Task: estimate the DFT (r2SCAN) result for HfHg6 in P4/mmm, #123.
Answer: net moment 0.00 μB/formula unit

Task: estimate the DFT (r2SCAN) result for Au2CsSn in Cmcm, #63.
Answer: total spin moment per formula unit 0.00 μB

Q: What does DFT (r2SCAN) give for Hg2Li2O4 in P-1, #2?
A: The total magnetic moment is 0.00 μB per formula unit.

Q: What does DFT (r2SCAN) give for Ru2SiW in P4/mmm, #123?
A: The net magnetic moment is 0.00 μB/formula unit.

Task: estimate the hybrid DFT (HSE06) result for BaNiO6SrU in F-43m, #216 (remark: another spin order may be lower).
Answer: total spin moment per formula unit 2.0 μB

Task: estimate the DFT (r2SCAN) result for Cu3Cr2MnO6 in C2/m (remark: another spin order may be lower).
Answer: net moment per formula unit 10.01 μB

Task: estimate the r2SCAN+rVV10 result for Cs4TaSbCl12 in P4/mmm.
Answer: net moment per formula unit 0.00 μB

Q: What does r2SCAN+rVV10 give for BeV2O6 in C2?
A: The net magnetic moment is 0.00 μB per formula unit.